r2SCAN+U run on cubic Cs2NaCeF6 (space group #225) finished: field gradient Vzz (Cs) = 0.00 ×10²¹ V/m², field gradient Vzz (Na) = 0.00 ×10²¹ V/m², field gradient Vzz (Ce) = 0.00 ×10²¹ V/m², field gradient Vzz (F) = 0.13 ×10²¹ V/m², field gradient's asymmetry (F) = 0.00
r2SCAN+U+rVV10 run on monoclinic RbTl2CrCl6 (space group #14) finished: field gradient Vzz (Cr) = 0.153 ×10²¹ V/m², field gradient's asymmetry (Cr) = 0.46, quadrupole coupling size (Cr) = 0.554 MHz, highest NQR line (Cr) = 0.286 MHz
r2SCAN meta-GGA run on cubic Nb6IrPt (space group #200) finished: field gradient Vzz (Nb) = 8.56 ×10²¹ V/m², field gradient's asymmetry (Nb) = 0.32, quadrupole coupling size (Nb) = 66.2 MHz, highest NQR line (Nb) = 10.9 MHz, field gradient Vzz (Ir) = 0.00 ×10²¹ V/m², field gradient Vzz (Pt) = 0.00 ×10²¹ V/m²
r2SCAN meta-GGA run on orthorhombic Ti4GeN2 (space group #63) finished: field gradient Vzz (Ge) = -1.28 ×10²¹ V/m², field gradient's asymmetry (Ge) = 0.98, quadrupole coupling size (Ge) = 6.06 MHz, highest NQR line (Ge) = 0.928 MHz, field gradient Vzz (N) = -1.15 ×10²¹ V/m², field gradient's asymmetry (N) = 0.71
r2SCAN+rVV10 run on triclinic C12H9BrClN3O4 (space group #2) finished: field gradient Vzz (Br) = 78.1 ×10²¹ V/m², field gradient's asymmetry (Br) = 0.13, quadrupole coupling size (Br) = 583 MHz, highest NQR line (Br) = 292 MHz, field gradient Vzz (Cl) = 35.7 ×10²¹ V/m², field gradient's asymmetry (Cl) = 0.16
r2SCAN meta-GGA run on tetragonal Ce2Ni3ZnSi4 (space group #115) finished: field gradient Vzz (Zn) = -2.32 ×10²¹ V/m², field gradient's asymmetry (Zn) = 0.01, quadrupole coupling size (Zn) = 6.86 MHz, highest NQR line (Zn) = 2.06 MHz
r2SCAN meta-GGA run on tetragonal MgIn2Sn2 (space group #127) finished: field gradient Vzz (Mg) = 1.75 ×10²¹ V/m², field gradient's asymmetry (Mg) = 0.00, quadrupole coupling size (Mg) = 8.44 MHz, highest NQR line (Mg) = 2.53 MHz, field gradient Vzz (In) = -4.08 ×10²¹ V/m², field gradient's asymmetry (In) = 0.72
r2SCAN meta-GGA run on double perovskite Ca2TiSiO6 finished: field gradient Vzz (Ca) = 0.00 ×10²¹ V/m², field gradient Vzz (Ti) = 0.00 ×10²¹ V/m², field gradient Vzz (Si) = 0.00 ×10²¹ V/m², field gradient Vzz (O) = 4.97 ×10²¹ V/m², field gradient's asymmetry (O) = 0.00, quadrupole coupling size (O) = 3.08 MHz
r2SCAN meta-GGA run on orthorhombic MgAu3Al (space group #47) finished: field gradient Vzz (Mg) = 1.80 ×10²¹ V/m², field gradient's asymmetry (Mg) = 0.15, quadrupole coupling size (Mg) = 8.67 MHz, highest NQR line (Mg) = 2.59 MHz, field gradient Vzz (Al) = -0.68 ×10²¹ V/m², field gradient's asymmetry (Al) = 0.43
r2SCAN meta-GGA run on tetragonal HfRhPtIn (space group #119) finished: field gradient Vzz (In) = 2.74 ×10²¹ V/m², field gradient's asymmetry (In) = 0.00, quadrupole coupling size (In) = 51.2 MHz, highest NQR line (In) = 8.53 MHz
r2SCAN+U run on monoclinic Li4PbMnO6 (space group #5) finished: field gradient Vzz (Pb) = 11.8 ×10²¹ V/m², field gradient's asymmetry (Pb) = 0.04, field gradient Vzz (Mn) = -0.52 ×10²¹ V/m², field gradient's asymmetry (Mn) = 0.47, quadrupole coupling size (Mn) = 4.12 MHz, highest NQR line (Mn) = 1.19 MHz
r2SCAN meta-GGA run on tetragonal Ra4AmO5 (space group #79) finished: field gradient Vzz (Ra) = -16.3 ×10²¹ V/m², field gradient's asymmetry (Ra) = 0.55
r2SCAN meta-GGA run on triclinic Nd2MoO4(SeO3)2 (space group #2) finished: field gradient Vzz (Mo) = 6.52 ×10²¹ V/m², field gradient's asymmetry (Mo) = 0.64, quadrupole coupling size (Mo) = 3.47 MHz, highest NQR line (Mo) = 0.974 MHz
r2SCAN meta-GGA run on monoclinic AgCuS4 (space group #13) finished: field gradient Vzz (Ag) = -5.09 ×10²¹ V/m², field gradient's asymmetry (Ag) = 0.41, field gradient Vzz (Cu) = 1.42 ×10²¹ V/m², field gradient's asymmetry (Cu) = 0.91, quadrupole coupling size (Cu) = 7.58 MHz, highest NQR line (Cu) = 4.28 MHz
r2SCAN meta-GGA run on tetragonal CaMg2Zn (space group #129) finished: field gradient Vzz (Ca) = 1.07 ×10²¹ V/m², field gradient's asymmetry (Ca) = 0.00, quadrupole coupling size (Ca) = 1.05 MHz, highest NQR line (Ca) = 0.225 MHz, field gradient Vzz (Zn) = -3.69 ×10²¹ V/m², field gradient's asymmetry (Zn) = 0.00
r2SCAN meta-GGA run on monoclinic PdCrO4 (space group #15) finished: field gradient Vzz (Cr) = 0.31 ×10²¹ V/m², field gradient's asymmetry (Cr) = 0.97, quadrupole coupling size (Cr) = 1.14 MHz, highest NQR line (Cr) = 0.651 MHz
r2SCAN meta-GGA run on tetragonal Ba2Mg4GaSi3 (space group #115) finished: field gradient Vzz (Ba) = 4.24 ×10²¹ V/m², field gradient's asymmetry (Ba) = 0.43, quadrupole coupling size (Ba) = 24.2 MHz, highest NQR line (Ba) = 12.5 MHz, field gradient Vzz (Ga) = -13.0 ×10²¹ V/m², field gradient's asymmetry (Ga) = 0.00
r2SCAN+rVV10 run on orthorhombic K2CuTaSe4 (space group #70) finished: field gradient Vzz (K) = 0.49 ×10²¹ V/m², field gradient's asymmetry (K) = 0.61, quadrupole coupling size (K) = 0.718 MHz, highest NQR line (K) = 0.381 MHz, field gradient Vzz (Cu) = -1.33 ×10²¹ V/m², field gradient's asymmetry (Cu) = 0.51
r2SCAN meta-GGA run on Ca2Mg3Zn (space group R-3m) finished: field gradient Vzz (Ca) = -0.64 ×10²¹ V/m², field gradient's asymmetry (Ca) = 0.00, quadrupole coupling size (Ca) = 0.627 MHz, highest NQR line (Ca) = 0.134 MHz, field gradient Vzz (Mg) = -0.25 ×10²¹ V/m², field gradient's asymmetry (Mg) = 0.41
r2SCAN meta-GGA run on LaYS2F2 (space group P4mm) finished: field gradient Vzz (F) = -2.25 ×10²¹ V/m², field gradient's asymmetry (F) = 0.01
r2SCAN+U run on monoclinic Pb2CrF7 (space group #14) finished: field gradient Vzz (Cr) = -0.95 ×10²¹ V/m², field gradient's asymmetry (Cr) = 0.97, quadrupole coupling size (Cr) = 3.43 MHz, highest NQR line (Cr) = 1.96 MHz
r2SCAN meta-GGA run on Y8MgNi2Al (space group Imm2) finished: field gradient Vzz (Mg) = -0.18 ×10²¹ V/m², field gradient's asymmetry (Mg) = 0.18, quadrupole coupling size (Mg) = 0.883 MHz, highest NQR line (Mg) = 0.263 MHz, field gradient Vzz (Al) = 0.85 ×10²¹ V/m², field gradient's asymmetry (Al) = 0.04
r2SCAN meta-GGA run on Ni3Ge (space group Pmmn) finished: field gradient Vzz (Ge) = 0.69 ×10²¹ V/m², field gradient's asymmetry (Ge) = 0.15, quadrupole coupling size (Ge) = 3.27 MHz, highest NQR line (Ge) = 0.543 MHz
r2SCAN meta-GGA run on ScTiGa6 (space group P4/mmm) finished: field gradient Vzz (Sc) = -0.03 ×10²¹ V/m², field gradient Vzz (Ti) = -0.21 ×10²¹ V/m², field gradient's asymmetry (Ti) = 0.00, quadrupole coupling size (Ti) = 1.24 MHz, highest NQR line (Ti) = 0.266 MHz
r2SCAN meta-GGA run on tetragonal Y2Rh5InGa2 (space group #127) finished: field gradient Vzz (Y) = -5.02 ×10²¹ V/m², field gradient's asymmetry (Y) = 0.50, field gradient Vzz (In) = 2.06 ×10²¹ V/m², field gradient's asymmetry (In) = 0.00, quadrupole coupling size (In) = 38.5 MHz, highest NQR line (In) = 6.41 MHz
r2SCAN meta-GGA run on orthorhombic Sr5CaZn6 (space group #65) finished: field gradient Vzz (Ca) = 0.20 ×10²¹ V/m², field gradient's asymmetry (Ca) = 0.28, quadrupole coupling size (Ca) = 0.200 MHz, highest NQR line (Ca) = 0.043 MHz
r2SCAN+rVV10 run on Ba8Bi3PI4 (space group R-3m) finished: field gradient Vzz (Bi) = 11.1 ×10²¹ V/m², field gradient's asymmetry (Bi) = 0.46, quadrupole coupling size (Bi) = 114 MHz, highest NQR line (Bi) = 18.6 MHz, field gradient Vzz (P) = 1.30 ×10²¹ V/m², field gradient's asymmetry (P) = 0.00
r2SCAN meta-GGA run on tetragonal BaCa3Mg2 (space group #123) finished: field gradient Vzz (Ba) = -8.25 ×10²¹ V/m², quadrupole coupling size (Ba) = 47.1 MHz, highest NQR line (Ba) = 23.5 MHz
r2SCAN meta-GGA run on Li8CdGa2 (space group R-3m) finished: field gradient Vzz (Ga) = -1.49 ×10²¹ V/m², field gradient's asymmetry (Ga) = 0.00, quadrupole coupling size (Ga) = 6.18 MHz, highest NQR line (Ga) = 3.09 MHz
r2SCAN+rVV10 run on Cu2MnGeTe4 (space group I-42m) finished: field gradient Vzz (Te) = 45.4 ×10²¹ V/m², field gradient's asymmetry (Te) = 0.04
r2SCAN+U+rVV10 run on monoclinic Hg3VO2F6 (space group #12) finished: field gradient Vzz (V) = 10.4 ×10²¹ V/m², field gradient's asymmetry (V) = 0.15, quadrupole coupling size (V) = 13.1 MHz, highest NQR line (V) = 2.79 MHz, field gradient Vzz (O) = -14.5 ×10²¹ V/m², field gradient's asymmetry (O) = 0.14
r2SCAN meta-GGA run on monoclinic FePd3Au (space group #15) finished: field gradient Vzz (Fe) = -1.98 ×10²¹ V/m², field gradient's asymmetry (Fe) = 0.88